Calculated properties

Within PET-MAD-S 1.6 (machine-learned potential), GaAl3InCuO8 [R3m] (-1.5% equibiaxial strain in (0001)) is found to have an energy relative to the unstrained cell of 4.739 meV/atom and a mean in-plane stress, positive in tension of -5.161 GPa. Within PET-OMat-S (machine-learned potential), GaAlBiSb [Cc] (+3% shear strain between [001] and [010]) is found to have an energy relative to the unstrained cell of 2.254 meV/atom and a shear stress of 0.779 GPa. Within vdW-DF-C09, 2H-barium nickel trioxide [P63/mmc] (+0.75% equibiaxial strain in (10-10)) is found to have an energy relative to the unstrained cell of 1.103 meV/atom and a mean in-plane stress, positive in tension of 1.804 GPa. Within DFT-LDA, ordered Zr0.5Ti0.5S2 [P-3m1] (-1.5% equibiaxial strain in (0001)) is found to have an energy relative to the unstrained cell of 5.437 meV/atom and a mean in-plane stress, positive in tension of -2.655 GPa. Bi4Sb2S3 [P-3m1] (+1.5% equibiaxial strain in (0001)) was studied in r²SCAN+D3(BJ), where its energy relative to the unstrained cell equals 3.813 meV/atom and its mean in-plane stress, positive in tension equals 1.421 GPa. Cd3ZnO4 [Pm] (+5.4% shear strain between [001] and [010]) was studied in PET-OMAD-S (machine-learned potential), where its energy relative to the unstrained cell equals 2.297 meV/atom and its shear stress equals 0.962 GPa. Within DFT (r2SCAN), CuNbO3 [C2/m] (+2% biaxial strain in the (001) plane, other dimensions held) is found to have an energy relative to the unstrained cell of 4.429 meV/atom and a mean in-plane stress, positive in tension of 2.609 GPa. Ti2Mo5Co [Pmmm] (+3% uniaxial strain along [100], other dimensions held) was studied in PET-OMat-S (machine-learned potential), where its energy relative to the unstrained cell equals 12.98 meV/atom and its uniaxial stress, positive in tension equals 8.855 GPa. ordered W0.75Mo0.25O3 [Pmm2] (-0.5% equibiaxial strain in (010)) was studied in DFT (PBEsol), where its energy relative to the unstrained cell equals 0.660 meV/atom and its mean in-plane stress, positive in tension equals -1.226 GPa. Within PET-OMat-S (machine-learned potential), ordered ScTe0.5S0.5 [R3m] (-1% equibiaxial strain in (10-10)) is found to have an energy relative to the unstrained cell of 2.165 meV/atom and a mean in-plane stress, positive in tension of -1.669 GPa. strontium hexafluorogermanate (SrGeF6) [Fm-3m] (+1.2% equibiaxial strain in (111)) was studied in r²SCAN+SOC, where its energy relative to the unstrained cell equals 0.569 meV/atom and its mean in-plane stress, positive in tension equals 0.412 GPa. Within DFT (r2SCAN), TlPbCsCl6 [P312] (+1% equibiaxial strain in (11-20)) is found to have an energy relative to the unstrained cell of 0.194 meV/atom and a mean in-plane stress, positive in tension of 0.084 GPa. AgCuGeS3 [Cm] (-2.25% equibiaxial strain in (001)) was studied in SevenNet-l3i5 (machine-learned potential), where its energy relative to the unstrained cell equals 4.608 meV/atom and its mean in-plane stress, positive in tension equals -1.583 GPa. α-Pd3Nb ((110) biaxial strain, ε_∥ = -1.5%, ε_⊥ = 0) was studied in PET-OMat-S (machine-learned potential), where its energy relative to the unstrained cell equals 10.45 meV/atom and its mean in-plane stress, positive in tension equals -7.244 GPa. Bi2CN2O2 [P-3m1] (-2.4% equibiaxial strain in (10-10)) was studied in DFT (PBEsol), where its energy relative to the unstrained cell equals 8.936 meV/atom and its mean in-plane stress, positive in tension equals -3.733 GPa. Within GFN1-xTB (tight binding), GaAlIn4N6 [Pm] (+2% strain applied along the [100] axis) is found to have an energy relative to the unstrained cell of 1.931 meV/atom and a uniaxial stress, positive in tension of 1.884 GPa. Ca2BaP2 [P-3m1] (-1.5% strain applied along the [11-20] axis) was studied in DFT (PBEsol), where its energy relative to the unstrained cell equals 1.095 meV/atom and its uniaxial stress, positive in tension equals -0.781 GPa. CrB-type YGe [Cmcm] (-2.4% strain applied along the [100] axis) was studied in PET-OMat-S (machine-learned potential), where its energy relative to the unstrained cell equals 4.274 meV/atom and its uniaxial stress, positive in tension equals -2.459 GPa. Within DFT (r2SCAN), hexagonal La2O3 [P-3m1] (+3.6% shear strain between [11-20] and [1-100]) is found to have an energy relative to the unstrained cell of 2.856 meV/atom and a shear stress of 1.548 GPa. Within DFT (PBEsol), Ga3AlN3P [R3m] (-1.5% biaxial strain in the (0001) plane) is found to have an energy relative to the unstrained cell of 6.574 meV/atom and a mean in-plane stress, positive in tension of -5.351 GPa. GeSi3 [P-4m2] (+0.8% uniaxial strain along [100]) was studied in DFT (r2SCAN), where its energy relative to the unstrained cell equals 0.640 meV/atom and its uniaxial stress, positive in tension equals 1.317 GPa. 2H-SiC [P63mc] (+1.5% shear strain between [1-100] and [0001]) was studied in PET-OMAD-S (machine-learned potential), where its energy relative to the unstrained cell equals 1.128 meV/atom and its shear stress equals 2.327 GPa. Within AM05, HfCu2Rb2S4 [C222] (+3% strain applied along the [001] axis) is found to have an energy relative to the unstrained cell of 4.405 meV/atom and a uniaxial stress, positive in tension of 1.945 GPa. Within MACE-MPA-0 (machine-learned potential), LaPtAu2 [C2/c] (+2.4% uniaxial strain along [100], other dimensions held) is found to have an energy relative to the unstrained cell of 4.750 meV/atom and a uniaxial stress, positive in tension of 2.763 GPa. bismuth selenide bromide (BiSeBr) [P63mc] (+1.5% equibiaxial strain in (0001)) was studied in DFT-LDA, where its energy relative to the unstrained cell equals 2.500 meV/atom and its mean in-plane stress, positive in tension equals 0.921 GPa. SnGe [Imm2] (+3.38% shear strain between [010] and [100]) was studied in DFT (PBEsol), where its energy relative to the unstrained cell equals 2.424 meV/atom and its shear stress equals 0.802 GPa. Within PET-OMat-S (machine-learned potential), ordered Hf0.5Zr0.5O2 [P-4m2] (-1.2% equibiaxial strain in (001)) is found to have an energy relative to the unstrained cell of 5.753 meV/atom and a mean in-plane stress, positive in tension of -6.831 GPa. Within DFT-LDA, ordered Zr1.5Ti1.5Te2 [Amm2] (+2% axial strain along [100] at fixed cross-section) is found to have an energy relative to the unstrained cell of 4.942 meV/atom and a uniaxial stress, positive in tension of 3.439 GPa. Within DFT (PBEsol), Ga6P2AsSb3 [P3m1] (+3.6% strain applied along the [0001] axis) is found to have an energy relative to the unstrained cell of 11.29 meV/atom and a uniaxial stress, positive in tension of 4.044 GPa. Within hybrid DFT (HSE06), InGa3PSb3 [P3m1] (-1% uniaxial strain along [1-100]) is found to have an energy relative to the unstrained cell of 0.677 meV/atom and a uniaxial stress, positive in tension of -0.804 GPa. Ga2BaB2O7 [Cmcm] (-1.5% equibiaxial strain in (001)) was studied in DFT (r2SCAN), where its energy relative to the unstrained cell equals 4.155 meV/atom and its mean in-plane stress, positive in tension equals -3.478 GPa. Within PET-OMAD-S (machine-learned potential), Sr2AlNbO6 [Fm-3m] (+1.2% uniaxial strain along [111]) is found to have an energy relative to the unstrained cell of 1.428 meV/atom and a uniaxial stress, positive in tension of 3.233 GPa.